First-principles data

Calculations on MnCu6Zn intermetallic (P-6m2, No. 187) with r2SCAN meta-GGA yield a conventional cell volume of 97.04 Å³, a number of formula units Z of 1 and a volume per atom of 12.13 Å³.
Calculations on lead hafnium titanium oxide (Pb3HfTiO7) (I4mm, No. 107) with MACE-MPA-0 (machine-learned potential) yield a conventional cell volume of 353.3 Å³ and a number of atoms in the cell of 24.
Calculations on lead strontium sulfide (PbSr3S4) (P4/mmm, No. 123) with HSE06 hybrid DFT yield a conventional cell volume of 218.2 Å³ and a number of formula units Z of 1.
Calculations on La8MgCu2 intermetallic (C2/m, No. 12) with r2SCAN meta-GGA yield a conventional cell volume of 691.0 Å³ and a number of atoms in the cell of 22.
Calculations on niobium vanadium oxide (Nb2V5O10) (P-1, No. 2) with r2SCAN meta-GGA yield a conventional cell volume (17 atoms) of 190.1 Å³.
Calculations on ordered NiSi0.5Ge0.5 (Fm-3m, No. 225) with rev-vdW-DF2 yield a conventional cell volume of 199.2 Å³ and a number of atoms in the cell of 16.
Calculations on Hg3Cd2ZnS3Te3 (Cm, No. 8) with DFT (PBEsol) yield a conventional cell volume (Z = 2) of 683.5 Å³.
With PET-OMAD-S (machine-learned potential), we obtain for tantalum tungsten carbide (TaWC) (P3m1, No. 156) a conventional cell volume (3 atoms) of 38.75 Å³.
Calculations on Y2Mn6Fe11 intermetallic (R-3m, No. 166) with DFT (PBE) yield a conventional cell volume (hexagonal axes) of 730.7 Å³ and a number of formula units Z of 3.
Calculations on La21Cr8Sn7C12 (R3m) with r2SCAN meta-GGA yield a conventional cell volume (hexagonal axes, Z = 3) of 3476 Å³.
With r2SCAN meta-GGA, we obtain for calcium yttrium nitride (CaY4N4) (R3m, No. 160) a conventional cell volume (hexagonal axes, Z = 3) of 460.9 Å³.
Calculations on Cs2CoP2 (Cmcm) with DFT (PBE) yield a conventional cell volume of 619.6 Å³ and a number of atoms in the cell of 20.
With HSE06 hybrid DFT, we obtain for rhodium palladium nickel germanide (RhPdNi2Ge2) (P4mm, No. 99) a conventional cell volume (Z = 1) of 78.18 Å³.
With r2SCAN meta-GGA, we obtain for Fr3RbAg4 (Pmmm) a conventional cell volume of 350.5 Å³ and a number of formula units Z of 1.
Calculations on sodium zinc fluoride (NaZnF3) (R3c, No. 161) with BLYP+U yield a conventional cell volume (hexagonal axes) of 363.5 Å³ and a number of atoms in the cell of 30.
With r2SCAN meta-GGA, we obtain for ScZr2Ti2Os5 intermetallic (P4/mmm, No. 123) a conventional cell volume of 161.5 Å³, a number of formula units Z of 1 and a volume per atom of 16.15 Å³.
With HSE06 hybrid DFT, we obtain for cesium zinc phosphide (CsZnP) (P63/mmc, No. 194) a conventional cell volume of 172.4 Å³ and a number of formula units Z of 2.
Calculations on Sc4Pt5 intermetallic (P4/m, No. 83) with r2SCAN meta-GGA yield a conventional cell volume (Z = 1) of 163.8 Å³.
With r2SCAN meta-GGA, we obtain for Li2O2 (P-1) a conventional cell volume of 99.48 Å³ and a number of atoms in the cell of 12.
With r2SCAN meta-GGA, we obtain for Ca2Pt5Cu2In (P4/mbm) a conventional cell volume of 342.4 Å³, a number of atoms in the cell of 20 and a volume per atom of 17.12 Å³.
With r2SCAN meta-GGA, we obtain for niobium iron germanide (NbFeGe) (P4/nmm, No. 129) a conventional cell volume of 89.34 Å³ and a number of formula units Z of 2.
Calculations on strontium bismuth oxide (Sr2Bi2O7) (Imma, No. 74) with DFT (PBEsol) yield a conventional cell volume of 666.3 Å³ and a number of atoms in the cell of 44.
With DFT (PBEsol), we obtain for Pb5S2Se2Te (R3m, No. 160) a conventional cell volume (hexagonal axes) of 845.9 Å³, a number of formula units Z of 3 and a volume per atom of 28.20 Å³.
With r2SCAN+rVV10, we obtain for strontium bismuth sulfide (SrBiS3) (P212121, No. 19) a conventional cell volume (Z = 16) of 2000 Å³ and a volume per atom of 25.00 Å³.